Compound, Space group, Method, Result
monoclinic TiNb3Mo, Cm, r2SCAN, "resistivity × MFP, worst axis 9.57 ×10⁻¹⁶ Ω m²"
tetragonal Y2ZrAlN, P4/mmm, r2SCAN, "resistivity × MFP, worst axis 17.0 ×10⁻¹⁶ Ω m²"
LaInGe, Cmcm, r2SCAN, "resistivity × MFP, worst axis 50.5 ×10⁻¹⁶ Ω m²"
1T-TiTe2, P-3m1, r²SCAN+rVV10, "resistivity × MFP, worst axis 62.9 ×10⁻¹⁶ Ω m²"
Ac2MnSbS6, P21/c, r2SCAN, "resistivity × MFP, worst axis 211 ×10⁻¹⁶ Ω m²; current spin polarization 62 %"
orthorhombic TaNbGe, Fmmm, r2SCAN, "resistivity × MFP, worst axis 19.6 ×10⁻¹⁶ Ω m²"
orthorhombic YPtAl3, Pnma, r2SCAN, "resistivity × MFP, worst axis 45.7 ×10⁻¹⁶ Ω m²"
Ta3Nb2Ir, Cmmm, r2SCAN, "resistivity × MFP, worst axis 14.9 ×10⁻¹⁶ Ω m²"
tetragonal Ca5PdAu4, P4/mmm, r2SCAN, "resistivity × MFP, worst axis 12.5 ×10⁻¹⁶ Ω m²"
tetragonal Sc2InSn, P4/mmm, r2SCAN, "resistivity × MFP, worst axis 18.1 ×10⁻¹⁶ Ω m²"
CrMnNi2, I-4m2, r2SCAN, "resistivity × MFP, worst axis 13.0 ×10⁻¹⁶ Ω m²; current spin polarization 37 %"
rhombohedral Sr4Ce3PaN8, R-3m, r2SCAN, "resistivity × MFP, worst axis 120 ×10⁻¹⁶ Ω m²; current spin polarization 80 %"
monoclinic Y6Au2Se3S, C2/m, r2SCAN, "resistivity × MFP, worst axis 39.9 ×10⁻¹⁶ Ω m²"
monoclinic RbAgHgBr5, C2/c, r²SCAN+rVV10, "resistivity × MFP, worst axis 483 ×10⁻¹⁶ Ω m²"
tetragonal Y5Sb4Te, I4/mmm, r²SCAN+rVV10, "resistivity × MFP, worst axis 55.9 ×10⁻¹⁶ Ω m²"
orthorhombic Mo4N3, Imm2, r2SCAN, "resistivity × MFP, worst axis 22.0 ×10⁻¹⁶ Ω m²"
monoclinic Sc3PtGa3, C2/m, r2SCAN, "resistivity × MFP, worst axis 39.7 ×10⁻¹⁶ Ω m²"
BaAuSi, P-6m2, r2SCAN, "resistivity × MFP, worst axis 84.2 ×10⁻¹⁶ Ω m²"
hexagonal La6IrSb2, P-62m, r²SCAN+rVV10, "resistivity × MFP, worst axis 45.6 ×10⁻¹⁶ Ω m²; current spin polarization 5 %"
MnAs4, C2/m, r2SCAN, "resistivity × MFP, worst axis 39.7 ×10⁻¹⁶ Ω m²"
monoclinic Sr2Pd2Ag3, C2/m, r2SCAN, "resistivity × MFP, worst axis 24.2 ×10⁻¹⁶ Ω m²"
orthorhombic ScZrAu6, Pmm2, r2SCAN, "resistivity × MFP, worst axis 21.6 ×10⁻¹⁶ Ω m²"
orthorhombic TaCuAl, Amm2, r2SCAN, "resistivity × MFP, worst axis 37.0 ×10⁻¹⁶ Ω m²"
Y5Al3C4, P4/mbm, r2SCAN, "resistivity × MFP, worst axis 40.2 ×10⁻¹⁶ Ω m²"
Nb6FeCu, I4/mmm, r2SCAN, "resistivity × MFP, worst axis 15.4 ×10⁻¹⁶ Ω m²"
monoclinic Y4W2Si3C3, C2/c, r2SCAN, "resistivity × MFP, worst axis 37.9 ×10⁻¹⁶ Ω m²"
tetragonal Ru5Pt4, I4/mmm, r2SCAN, "resistivity × MFP, worst axis 9.41 ×10⁻¹⁶ Ω m²"
orthorhombic Sr2Ag3, Cmcm, r2SCAN, "resistivity × MFP, worst axis 27.1 ×10⁻¹⁶ Ω m²"
hexagonal SrCaPt2, P-6m2, r2SCAN, "resistivity × MFP, worst axis 42.1 ×10⁻¹⁶ Ω m²"
Eu2Co12P7, P-6, r2SCAN, "resistivity × MFP, worst axis 72.7 ×10⁻¹⁶ Ω m²; current spin polarization 47 %"
tetragonal Zr3Ge2, P4/mbm, r2SCAN, "resistivity × MFP, worst axis 16.5 ×10⁻¹⁶ Ω m²"
orthorhombic LaYPdAu, Amm2, r2SCAN, "resistivity × MFP, worst axis 23.3 ×10⁻¹⁶ Ω m²"